First-principles data

r²SCAN+rVV10 predicts that trigonal thallium strontium bismuth chloride (TlSrBiCl6) (P3) has a cell volume of 235.2 Å³, a number of atoms in the cell of 9 and a volume per atom of 26.13 Å³.
DFT (PBEsol) gives rhombohedral Ag-Cu-Al compound Ag2CuAl4 (R-3m) a cell volume (hexagonal axes) of 338.2 Å³, a number of formula units Z of 3 and a volume per atom of 16.10 Å³.
PET-OMat-S (machine-learned potential) gives monoclinic Rb2AsSnH (P21/m) a cell volume of 328.7 Å³ and a number of atoms in the cell of 10.
hybrid DFT (HSE06) predicts that cubic strontium metasilicate (Pm-3m) has a cell volume (Z = 1) of 48.74 Å³ and a volume per atom of 9.747 Å³.
SevenNet-l3i5 (machine-learned potential) gives monoclinic iridium palladium silicide (IrPdSi2) (P21/m) a cell volume of 119.2 Å³ and a number of atoms in the cell of 8.
MACE-MPA-0 (machine-learned potential) predicts that KScBr4 (Cmmm) has a cell volume of 459.5 Å³, a number of atoms in the cell of 12 and a volume per atom of 38.29 Å³.
DFT (r2SCAN) predicts that tetragonal manganese iron cobalt silicide (MnFeCo4Si2) (P4/mmm) has a cell volume of 87.20 Å³ and a number of formula units Z of 1.
r²SCAN+rVV10 predicts that ZrInBi (P4/nmm) has a cell volume (Z = 2) of 153.7 Å³ and a volume per atom of 25.61 Å³.
HSE12s predicts that monoclinic Cu2Ga2Te3S (C2) has a cell volume of 405.5 Å³ and a number of formula units Z of 2.
HSE12s gives orthorhombic SrAl2S2Se2 (Cccm) a cell volume of 709.9 Å³, a number of atoms in the cell of 28 and a volume per atom of 25.35 Å³.
DFT (r2SCAN) predicts that trigonal CaMg2AsBi (P3m1) has a cell volume (Z = 1) of 132.8 Å³ and a volume per atom of 26.55 Å³.
r²SCAN+rVV10 predicts that triclinic C10H7F2MnO2 (P-1) has a cell volume (Z = 2) of 448.8 Å³.
DFT (PBEsol) predicts that cubic K-Sr-Mg compound KSrMg4 (F-43m) has a cell volume (Z = 4) of 756.2 Å³.
DFT (PBEsol) gives marcasite-type iron diselenide (Pnnm) (remark: doubtful) a cell volume (6 atoms) of 99.12 Å³.
DFT (r2SCAN) predicts that C14 LuMg2 has a cell volume of 296.6 Å³, a number of atoms in the cell of 12 and a volume per atom of 24.72 Å³.
MACE-MPA-0 (machine-learned potential) predicts that tetragonal Pt-Zn compound Pt4Zn (I4/m) has a cell volume of 152.6 Å³, a number of formula units Z of 2 and a volume per atom of 15.26 Å³.
DFT (PBEsol) predicts that triclinic Ga2Sb2Te5Se (P1) has a cell volume (10 atoms) of 320.0 Å³.
DFT (r2SCAN) predicts that Ag2PdAlF6 (P-1) has a cell volume of 127.9 Å³ and a number of formula units Z of 1.
DFT (r2SCAN) predicts that rhombohedral cadmium nickel oxide (CdNi4O8) (R-3m) has a cell volume (hexagonal axes, 39 atoms) of 453.2 Å³.
DFT (PBEsol) predicts that trigonal Ge5Si2C (P3m1) has a cell volume of 155.3 Å³ and a number of atoms in the cell of 8.
hybrid DFT (HSE06) gives triclinic BaAsP2 (P-1) a cell volume of 206.2 Å³ and a number of atoms in the cell of 8.
DFT (r2SCAN) gives orthorhombic lutetium niobium oxide (Lu3NbO7) (Pnma) a cell volume of 557.6 Å³, a number of atoms in the cell of 44 and a volume per atom of 12.67 Å³.
hybrid DFT (HSE06) gives monoclinic MgGeSb2O8 (C2/m) a cell volume of 302.1 Å³ and a number of atoms in the cell of 24.
MACE-MPA-0 (machine-learned potential) gives monoclinic calcium titanium oxide (CaTi2O5) (C2) a cell volume of 588.1 Å³ and a number of atoms in the cell of 48.